Crystal & Symmetry & Method & Highest polar LO phonon frequency [cm^-1] \\
\hline
hexagonal CsPrS$_2$ & #194 & r2SCAN and r2SCAN+rVV10 & 281 \\
rhombohedral Ba$_3$Rh$_2$O$_9$ & #167 & r2SCAN and HSE06 & 727 \\
SrLaAgSeS2 & Cmcm & r2SCAN and r2SCAN+rVV10 & 275 \\
Al2SnO(BO3)2 & R32 & DFT-r2SCAN & 1385 \\